Simulation summary

Ni2TiO5 [C2/c] was studied in r2SCAN meta-GGA (remark: another spin order may be lower), where its total magnetic moment per formula unit equals 2.0 μB.

Within DFT (PBE), Cs2MoO4 [P-3m1] is found to have a magnetic moment per formula unit of 0.00 μB.

Within DFT (PBE), Pt4Co2Ge3 [Amm2] (remark: another spin order may be lower) is found to have a total magnetic moment of 1.57 μB/formula unit.

Within r2SCAN meta-GGA, CaCuPuS3 [Cmcm] is found to have a total moment μ_tot of 5.00 μB per formula unit.

Nb2TiVO8 [Cmmm] was studied in HSE06 hybrid DFT (remark: another spin order may be lower), where its total spin moment per formula unit equals 3.0 μB.

Within r2SCAN meta-GGA, Ga2TeSe [R3m] is found to have a net moment of 0.00 μB/formula unit.

ilmenite (FeTiO3) was studied in DFT-LDA, where its magnetic moment equals 4.0 μB per formula unit.

Within optB86b-vdW, perovskite-type Mn4C [Pm-3m] (remark: doubtful) is found to have a total moment μ_tot of 0.10 μB per formula unit.

Within DFT (PBEsol), MnCo8Pt2Pd [Amm2] (remark: another spin order may be lower) is found to have a total magnetic moment per formula unit of 17.74 μB.

Within r2SCAN+rVV10, MnTa2NbS8 [Pmm2] is found to have a total spin moment of 0.00 μB per formula unit.

Within HSE12s, Fe3Ir2PdNi6 [Pmm2] (remark: doubtful: the cell isn't fully relaxed; another spin order may be lower) is found to have a magnetic moment of 18.44 μB per formula unit.

Be4Ga2Ge3SiN10 [P2] was studied in r2SCANh, where its net magnetic moment equals 0.00 μB/formula unit.